We ran r2SCAN on the BPt3Y (001) surface (space group P4mm) (terminated by 2 Pt over B and, on the other side, terminated by Pt over Y) and found that its mean surface energy is 1.44 J/m² and its mean tensile surface stress averaged over directions is 2.8 N/m.
We ran r2SCAN on the Al8ErMn4 (100) surface (space group I4/mmm) (terminated by Al over Al and 4 Mn and, on the other side, terminated by ErAl4 over Al) and found that its mean surface energy is 1.58 J/m² and its mean tensile surface stress averaged over directions is 0.3 N/m.
When the Au2Th (10-10) surface (space group P6/mmm) (terminated by Th over Au and, on the other side, terminated by Au over Au) is calculated with r2SCAN, the mean surface energy is 1.55 J/m² and the mean tensile surface stress averaged over directions is 0.0 N/m.
We ran r2SCAN on the Co4Fe3Si (001) surface (space group I4/mmm) (terminated by FeSi over 2 Co and, on the other side, terminated by 2 Co over 2 Fe) and found that its mean surface energy is 2.77 J/m² and its mean tensile surface stress averaged over directions is 3.0 N/m.
When the La2O10Ti3V (101) surface (space group I-4m2) (terminated by TiO over O and O and, on the other side, terminated by O over TiO, O, TiO and VO) is calculated with r2SCAN, the mean surface energy is 1.20 J/m² and the mean tensile surface stress averaged over directions is 2.0 N/m.
When the (0001) surface of Ba2MnIr3O12 (space group R-3m) (ending in Mn over Ba and, on the other side, ending in Ba over 3 O) is calculated with r2SCAN, the mean surface energy is 1.04 J/m² and the mean tensile surface stress averaged over directions is -1.8 N/m.
When the InSbSn2 (001) surface (space group I-42d) (terminated by InSb over 2 Sn and, on the other side, terminated by 2 Sn over InSb) is calculated with r2SCAN+rVV10, the mean surface energy is 0.58 J/m² and the mean tensile surface stress averaged over directions is 0.7 N/m.
We ran r2SCAN on the BIrLi (001) surface (space group Fddd) (terminated by 2 Li over Ir and, on the other side, terminated by Ir over 2 B) and found that its mean surface energy is 2.25 J/m² and its mean tensile surface stress averaged over directions is 1.2 N/m.